Calculated properties

Within DFT-r2SCAN, Mg<sub>15</sub>Ca<sub>2</sub>Ba<sub>2</sub> [#166] is found to have a magnitude of C<sub>Q</sub>(Ca) of 4.31 MHz and a highest-frequency Ca NQR line of 0.924 MHz.
Within r2SCAN+rVV10, RbYCu2Sb2 [P-3m1] is found to have a magnitude of C<sub>Q</sub>(Sb) of 111 MHz and a highest-frequency Sb NQR line of 33.4 MHz.
Ga<sub>2</sub>CuLa [#65] was studied in DFT-r2SCAN, where its magnitude of C<sub>Q</sub>(Cu) equals 6.35 MHz and its highest-frequency Cu NQR line equals 3.18 MHz.
Within DFT-r2SCAN, GaIrMg [#24] is found to have a magnitude of C<sub>Q</sub>(Ga) of 46.8 MHz and a highest-frequency Ga NQR line of 25.8 MHz.
Within DFT-r2SCAN, Ga<sub>3</sub>InRh<sub>4</sub>Sr<sub>2</sub> [#115] is found to have a magnitude of C<sub>Q</sub>(In) of 40.9 MHz and a highest-frequency In NQR line of 6.82 MHz.
Within DFT-r2SCAN, Al<sub>4</sub>Mg<sub>8</sub>Sr [#139] is found to have a magnitude of C<sub>Q</sub>(Al) of 2.02 MHz and a highest-frequency Al NQR line of 0.550 MHz.
Cu<sub>9</sub>MgSb<sub>2</sub> [#166] was studied in DFT-r2SCAN, where its magnitude of C<sub>Q</sub>(Sb) equals 47.7 MHz and its highest-frequency Sb NQR line equals 14.3 MHz.
Within DFT-r2SCAN, CuCoCaGe<sub>2</sub> [#119] is found to have a magnitude of C<sub>Q</sub>(Co) of 46.9 MHz, a highest-frequency Co NQR line of 10.0 MHz, a principal EFG component V<sub>zz</sub> at the Cu site of 0.61 ×10²¹ V/m², a η<sub>Q</sub>(Cu) of 0.59, a magnitude of C<sub>Q</sub>(Cu) of 3.25 MHz and a highest-frequency Cu NQR line of 1.72 MHz.
Within DFT-r2SCAN, In<sub>6</sub>MgCa [#187] is found to have a magnitude of C<sub>Q</sub>(Mg) of 0.459 MHz and a highest-frequency Mg NQR line of 0.138 MHz.
Within r2SCAN+rVV10, GaCaCsTe<sub>3</sub> [#63] is found to have a magnitude of C<sub>Q</sub>(Ca) of 1.05 MHz, a highest-frequency Ca NQR line of 0.221 MHz, a principal EFG component V<sub>zz</sub> at the Ga site of -6.90 ×10²¹ V/m², a η<sub>Q</sub>(Ga) of 0.50, a magnitude of C<sub>Q</sub>(Ga) of 28.5 MHz and a highest-frequency Ga NQR line of 14.9 MHz.
Within DFT-r2SCAN, HfNb2Pd [P4mm] is found to have a magnitude of C<sub>Q</sub>(Pd) of 146 MHz and a highest-frequency Pd NQR line of 43.7 MHz.
Within DFT-r2SCAN, Co<sub>7</sub>Sc<sub>4</sub>Ge<sub>6</sub> [#229] is found to have a magnitude of C<sub>Q</sub>(Ge) of 14.2 MHz and a highest-frequency Ge NQR line of 2.37 MHz.
Within DFT-r2SCAN, RuTi<sub>2</sub>Hf [#71] is found to have a magnitude of C<sub>Q</sub>(Ti) of 16.0 MHz, a highest-frequency Ti NQR line of 3.41 MHz, a principal EFG component V<sub>zz</sub> at the Ru site of 2.29 ×10²¹ V/m², a η<sub>Q</sub>(Ru) of 0.29, a magnitude of C<sub>Q</sub>(Ru) of 25.5 MHz and a highest-frequency Ru NQR line of 7.51 MHz.
C14H10CoN8O2 [C2/m] was studied in r2SCAN+rVV10, where its magnitude of C<sub>Q</sub>(O) equals 16.1 MHz and its highest-frequency O NQR line equals 4.77 MHz.
Within r2SCAN+rVV10, MnSbO<sub>2</sub>At [#11] is found to have a magnitude of C<sub>Q</sub>(Sb) of 338 MHz, a highest-frequency Sb NQR line of 96.7 MHz, a principal EFG component V<sub>zz</sub> at the At site of 65.8 ×10²¹ V/m² and a η<sub>Q</sub>(At) of 0.41.
VCl<sub>2</sub>F<sub>2</sub> [#13] was studied in r2SCAN+U+rVV10, where its magnitude of C<sub>Q</sub>(Cl) equals 18.2 MHz, its highest-frequency Cl NQR line equals 9.27 MHz, its principal EFG component V<sub>zz</sub> at the F site equals 7.53 ×10²¹ V/m² and its η<sub>Q</sub>(F) equals 0.86.
Within r2SCAN+U, Li<sub>2</sub>CrVP<sub>4</sub>O<sub>14</sub> [#1] is found to have a magnitude of C<sub>Q</sub>(V) of 10.1 MHz and a highest-frequency V NQR line of 2.15 MHz.
Ag<sub>2</sub>SrNa<sub>2</sub>Sb<sub>2</sub> [#166] was studied in r2SCAN+rVV10, where its magnitude of C<sub>Q</sub>(Sr) equals 3.74 MHz, its highest-frequency Sr NQR line equals 0.623 MHz, its principal EFG component V<sub>zz</sub> at the Ag site equals 15.9 ×10²¹ V/m², its η<sub>Q</sub>(Ag) equals 0.00, its principal EFG component V<sub>zz</sub> at the Sb site equals -8.84 ×10²¹ V/m² and its η<sub>Q</sub>(Sb) equals 0.00.
ordered Rb<sub>0.5</sub>Na<sub>0.5</sub>O<sub>2</sub> [#2] was studied in DFT-r2SCAN, where its magnitude of C<sub>Q</sub>(Na) equals 1.49 MHz and its highest-frequency Na NQR line equals 0.822 MHz.
Within DFT-r2SCAN, Zr2Pd2Sn [P4/mbm] is found to have a magnitude of C<sub>Q</sub>(Pd) of 92.2 MHz, a highest-frequency Pd NQR line of 24.6 MHz, a principal EFG component V<sub>zz</sub> at the Sn site of 8.67 ×10²¹ V/m² and a η<sub>Q</sub>(Sn) of 0.00.
Within DFT-r2SCAN, AuNiCa<sub>2</sub>N [#123] is found to have a magnitude of C<sub>Q</sub>(Ni) of 8.65 MHz, a highest-frequency Ni NQR line of 4.33 MHz, a principal EFG component V<sub>zz</sub> at the N site of -0.50 ×10²¹ V/m², a η<sub>Q</sub>(N) of 0.00, a magnitude of C<sub>Q</sub>(N) of 0.249 MHz and a highest-frequency N NQR line of 0.187 MHz.
MnVAs [#62] was studied in DFT-r2SCAN, where its magnitude of C<sub>Q</sub>(Mn) equals 11.7 MHz, its highest-frequency Mn NQR line equals 3.12 MHz, its principal EFG component V<sub>zz</sub> at the As site equals 0.79 ×10²¹ V/m², its η<sub>Q</sub>(As) equals 0.29, its magnitude of C<sub>Q</sub>(As) equals 5.90 MHz and its highest-frequency As NQR line equals 2.99 MHz.
BiGdBa<sub>2</sub>O<sub>6</sub> [#12] was studied in DFT-r2SCAN, where its magnitude of C<sub>Q</sub>(Gd) equals 68.5 MHz, its highest-frequency Gd NQR line equals 38.1 MHz, its principal EFG component V<sub>zz</sub> at the Bi site equals -1.01 ×10²¹ V/m², its η<sub>Q</sub>(Bi) equals 0.90, its magnitude of C<sub>Q</sub>(Bi) equals 10.3 MHz and its highest-frequency Bi NQR line equals 1.60 MHz.
Within r2SCAN+rVV10, KNaPo5 [Cm] is found to have a magnitude of C<sub>Q</sub>(Na) of 0.750 MHz and a highest-frequency Na NQR line of 0.399 MHz.